Computed values

Sc4RhGa3 (space group P4/mmm) was studied in r²SCAN, where its DOS at the Fermi level equals 0.44 per eV per atom.
Within r2SCAN+rVV10, Sr8Pd2P (space group C2/m) is found to have a DOS at the Fermi level of 0.74 per eV per atom.